{"compound": "ZrPtNi4", "space_group": "F-43m", "method": "HSE06", "volume of the conventional unit cell [Å³]": 303.0, "number of formula units Z": 4}
{"compound": "sodium antimony disulfide (NaSbS2)", "space_group": "Pm", "method": "WC", "unit cell volume (Z = 1) [Å³]": 92.59}
{"compound": "cubic titanium(IV) pyrophosphate", "space_group": "Pa-3", "method": "r²SCAN", "cell volume V [Å³]": 540.0, "number of atoms in the cell": 40}
{"compound": "Y6NbO12", "space_group": "R-3", "method": "HISS", "cell volume V (hexagonal axes) [Å³]": 761.5, "number of formula units Z": 3}
{"compound": "MgZnO2", "space_group": "P3m1", "method": "MACE-MPA-0+D3(BJ) (machine-learned potential)", "unit cell volume (12 atoms) [Å³]": 115.8, "volume per atom [Å³]": 9.653}
{"compound": "Zr4InB2S", "space_group": "P-6m2", "method": "r²SCAN", "volume of the unit cell [Å³]": 145.4, "number of atoms in the cell": 8}
{"compound": "Zr2WMo3", "space_group": "R-3m", "method": "r²SCAN", "unit cell volume (hexagonal axes) [Å³]": 330.5, "number of formula units Z": 3, "volume per atom [Å³]": 18.36}
{"compound": "Na2Cd3SnO6", "space_group": "P3112", "method": "r²SCAN", "unit cell volume [Å³]": 454.7, "number of formula units Z": 3}
{"compound": "C15 LaIr2", "method": "HSE06+D3", "conventional cell volume [Å³]": 432.2, "number of formula units Z": 8}
{"compound": "K2PbSnCl6", "space_group": "R3", "method": "r2SCAN+rVV10", "cell volume (hexagonal axes, 30 atoms) [Å³]": 942.9}
{"compound": "BaMg4Y", "space_group": "P-6m2", "method": "WC", "unit cell volume [Å³]": 339.1, "number of atoms in the cell": 12}
{"compound": "cubic disodium tungstate", "method": "r²SCAN", "unit cell volume [Å³]": 750.8, "number of formula units Z": 8}